{"formula": "Co5CuPt6", "sg": "Cmmm", "xc": "PBEsol+DMFT", "largest lasting moment of a d shell in the paramagnet [μB]": 1.316, "largest instantaneous moment of a d shell [μB]": 1.810, "mass enhancement of the quasiparticles": 2.797}
{"formula": "GeSi5", "sg": "R32", "xc": "DFT (r2SCAN)", "shear modulus (Hill average) [GPa]": 66.73, "Young's modulus (Hill average) [GPa]": 161.6, "elastic constant C11 [GPa]": 193.4, "elastic constant C12 [GPa]": 50.54, "elastic constant C13 [GPa]": 32.56}